DFT results

Crystal; Symmetry; Case; observed; Method; Remark; Result
SmAlO3; Pnma; -; density = 7.161 g/cm³ (perovskite, from unit-cell volume); r2SCAN; 4f levels left out; "E_above_hull 0.0 meV/atom; mass density 7.17 g cm⁻³"
CuRb2Cl5; I4mm; -; -; r²SCAN+rVV10 shifted to the HSE06 gap; -; "static index of refraction (electronic only) 2.52; high-frequency relative permittivity 6.35; refractive index n (λ = 589 nm) 1.22; optical birefringence (λ → ∞) 0.710; refractive-index anisotropy at 589 nm 0.340; direct optical absorption onset E_onset at 1 μm⁻¹ 1.33 eV"
Co3NiTe8; R-3m; -; -; r²SCAN+rVV10; -; "imaginary part of the interband dielectric function at 0.5 eV 21; imaginary part of the interband dielectric function at 0.75 eV 25; imaginary part of the interband dielectric function at 1 eV 26; imaginary part of the interband dielectric function at 1.25 eV 24; imaginary part of the interband dielectric function at 1.5 eV 16; imaginary part of the interband dielectric function at 2 eV 17"
SnNiPt2; I4/mmm; -; -; r2SCAN; -; "imaginary part of the interband dielectric function at 0.5 eV 109; imaginary part of the interband dielectric function at 0.75 eV 46; imaginary part of the interband dielectric function at 1 eV 33; imaginary part of the interband dielectric function at 1.25 eV 32; imaginary part of the interband dielectric function at 1.5 eV 32; imaginary part of the interband dielectric function at 2 eV 19"
Cu3SiSe2S2; C2; -; -; r2SCAN; -; "plasma frequency 2.58 eV; RMS Fermi velocity 2.48 ×10⁵ m/s; ρ0λ product 20.2 ×10⁻¹⁶ Ω m²; minimum plasma frequency 2.49 eV; maximum Drude plasma frequency 2.65 eV; ρ0λ along the best axis 18.5 ×10⁻¹⁶ Ω m²"
LaCaPS; R3m; -; -; r²SCAN+rVV10; without LO-TO splitting; highest phonon wavenumber at q = 0 (without LO–TO splitting) 280 1/cm
BiInY6O2; Fm-3m; -; -; LDA; -; N(E) within ~0.4 eV of EF 0.777 states/eV per atom
NiFe2; Cmcm; -; -; r2SCAN; -; "mean Bader atomic volume of iron 11.2 Å³; mean Bader atomic volume of nickel 12.3 Å³"
NaAgF4; I4/mcm; neutral Na vacancy, 24-atom cell; -; r2SCAN; -; "computed largest energy gap near the Fermi level 1.658 eV; computed E_gap (HOMO-LUMO) 0.000 eV"
Zn3YN3; P63/mmc; -; -; r2SCAN; -; mean atomic volume 12 Å3/atom
Sc2MnSe2S2; Cm; -; -; r2SCAN; -; "E_above_hull 32 meV/atom; cohesive energy (E_coh) 4.94 eV/atom; mass density 4.03 g cm⁻³"
corundum-type Ta2Mg4O9(10-10) surface; -; Mg2O2-terminated, with O beneath; -; r2SCAN; -; "occupied surface-state energy relative to the VBM 0.23 eV; isotropic surface stress f (tensile positive) -0.7 N/m"
Al3InN4; P3m1; (0001) biaxial strain, ε = +2.4%; -; PET-MAD-S 1.6+D3(BJ) (machine-learned potential); -; "E_strain 15.29 meV/atom; ⟨σ∥⟩ (tension positive) 8.512 GPa"
C9H6F3NOS; P21; -; -; r²SCAN+rVV10 shifted to the HSE06 gap; -; "refractive index at 589 nm for light polarized at 32° to a 1.63; refractive index along the b axis at 589 nm 1.80; n(589 nm) at 47° from c 1.98"
PtFe2Ba4O10; Cmce; -; -; r²SCAN+U; -; "E_VBM − E_VBM(opposite spin) 0.35 eV; CBM offset between the two spin channels 0.99 eV"
W2YLiO8; P2/c; -; -; r2SCAN; -; "rms displacement of Li along the a axis at 298 K 0.120 Å; rms displacement of Li along the b axis at 298 K 0.189 Å; square root of the c-axis mean-square displacement (MSD) of Li at 298 K 0.128 Å; rms displacement of Y along the a axis at 298 K 0.108 Å; rms displacement of Y along the b axis at 298 K 0.099 Å; square root of the c-axis mean-square displacement (MSD) of Y at 298 K 0.088 Å"